First-principles data

formula; symmetry; system; functional; E_ads(H) from HSE06+D4 [eV]
Mg4ZnO5; Cmc21; (150) surface; the study of adsorption in HSE06+D4 (starting from r²SCAN's structures); 0.21
(001)-oriented Y3Au4Ga7 surface; C2/m; -; the study of adsorption in HSE06+D4 (starting from r²SCAN's structures); -0.453